- orthorhombic Ta6CrRu5 [Cmmm]: DFT (r2SCAN) density of states at the Fermi energy including spin-orbit interaction 0.87 per eV per atom, cohesive energy E_c including the spin-orbit interaction 6.93 eV atom⁻¹
- hexagonal Hf6Si2B [P-62m]: DFT (r2SCAN) density of states at the Fermi energy including spin-orbit interaction 0.46 per eV per atom, cohesive energy E_c including the spin-orbit interaction 6.38 eV atom⁻¹
- monoclinic Ba2Pt6GaSn [C2/m]: DFT (r2SCAN) density of states at the Fermi energy including spin-orbit interaction 0.36 per eV per atom
- tetragonal Ni4Pd15Au [P4/mmm]: DFT (r2SCAN) density of states at the Fermi energy including spin-orbit interaction 1.04 per eV per atom
- LaRhHg [Cmcm]: DFT (r2SCAN) density of states at the Fermi energy including spin-orbit interaction 0.50 per eV per atom
- tetragonal ZrAuGe2 [P4/nmm]: DFT (r2SCAN) density of states at the Fermi energy including spin-orbit interaction 0.40 per eV per atom
- CoNiSn2 [P2/m]: DFT (r2SCAN) density of states at the Fermi energy including spin-orbit interaction 0.45 per eV per atom
- tetragonal Ta2Au [P42/mnm]: DFT (r2SCAN) density of states at the Fermi energy including spin-orbit interaction 0.78 per eV per atom
- cubic PdSnSe [P213]: DFT (r2SCAN) density of states at the Fermi energy including spin-orbit interaction 0.11 per eV per atom
- hexagonal Cu2ZrSn [P63/mmc]: DFT (r2SCAN) density of states at the Fermi energy including spin-orbit interaction 0.17 per eV per atom
- cubic CuSn2S4 [Fd-3m]: DFT (r2SCAN) density of states at the Fermi energy including spin-orbit interaction 0.41 per eV per atom
- trigonal Ta2MoSe2S4 [P3m1]: r²SCAN+rVV10 density of states at the Fermi energy including spin-orbit interaction 0.43 per eV per atom
- orthorhombic La3Mg4Ir4 [Immm]: DFT (r2SCAN) density of states at the Fermi energy including spin-orbit interaction 0.40 per eV per atom, cohesive energy E_c including the spin-orbit interaction 4.52 eV atom⁻¹
- tetragonal ScIr4ZnGa2 [P4/mmm]: DFT (r2SCAN) density of states at the Fermi energy including spin-orbit interaction 0.16 per eV per atom
- monoclinic La2W2Si2C [C2/m]: DFT (r2SCAN) density of states at the Fermi energy including spin-orbit interaction 0.24 per eV per atom, cohesive energy E_c including the spin-orbit interaction 6.19 eV atom⁻¹
- tetragonal CaIrSn [P4/nmm]: r²SCAN+rVV10 density of states at the Fermi energy including spin-orbit interaction 0.47 per eV per atom
- tetragonal Ni12CuSn3 [P4/mmm]: DFT (r2SCAN) density of states at the Fermi energy including spin-orbit interaction 0.79 per eV per atom
- orthorhombic TaCuGa [Amm2]: DFT (r2SCAN) density of states at the Fermi energy including spin-orbit interaction 0.33 per eV per atom
- monoclinic Ta2Se [C2/m]: DFT (r2SCAN) density of states at the Fermi energy including spin-orbit interaction 0.46 per eV per atom
- monoclinic PtNb8S20 [C2/m]: r²SCAN+rVV10 density of states at the Fermi energy including spin-orbit interaction 0.26 per eV per atom, cohesive energy E_c including the spin-orbit interaction 5.24 eV atom⁻¹
- rhombohedral CrHf3Se8 [R-3m]: r²SCAN+rVV10 density of states at the Fermi energy including spin-orbit interaction 0.31 per eV per atom
- trigonal Zr2PI2 [P-3m1]: r²SCAN+rVV10 density of states at the Fermi energy including spin-orbit interaction 0.23 per eV per atom
- rhombohedral K2IrTa3O12 [R-3m]: DFT (r2SCAN) density of states at the Fermi energy including spin-orbit interaction 0.15 per eV per atom, cohesive energy E_c including the spin-orbit interaction 5.92 eV atom⁻¹
- orthorhombic AuInCrTe3 [Cmcm]: r²SCAN+rVV10 density of states at the Fermi energy including spin-orbit interaction 0.36 per eV per atom
- Rb2K4Au2O [I4/mmm]: DFT (r2SCAN) density of states at the Fermi energy including spin-orbit interaction 0.49 per eV per atom
- cubic WFe4Ni [F-43m]: DFT (r2SCAN) density of states at the Fermi energy including spin-orbit interaction 0.88 per eV per atom, cohesive energy E_c including the spin-orbit interaction 4.89 eV atom⁻¹
- cubic VIr3 [Pm-3m]: DFT (r2SCAN) density of states at the Fermi energy including spin-orbit interaction 0.46 per eV per atom, cohesive energy E_c including the spin-orbit interaction 6.48 eV atom⁻¹
- delta-tantalum nitride: DFT (r2SCAN) density of states at the Fermi energy including spin-orbit interaction 0.36 per eV per atom, cohesive energy E_c including the spin-orbit interaction 7.10 eV atom⁻¹; vs experiment: TaN (hexagonal, P-62m): cohesive energy = 7.8 eV per atom (atomization enthalpy at 298 K, thermochemical cycle)
- orthorhombic Mg2Pt5Sn [Pbam]: DFT (r2SCAN) density of states at the Fermi energy including spin-orbit interaction 0.14 per eV per atom
- orthorhombic ScPt2Cu [Pmmm]: DFT (r2SCAN) density of states at the Fermi energy including spin-orbit interaction 0.29 per eV per atom, cohesive energy E_c including the spin-orbit interaction 5.40 eV atom⁻¹
- CaPt3Ge2 [C2/m]: DFT (r2SCAN) density of states at the Fermi energy including spin-orbit interaction 0.34 per eV per atom
- monoclinic Rb2Fe2US4 [C2/m]: DFT (r2SCAN) density of states at the Fermi energy including spin-orbit interaction 0.25 per eV per atom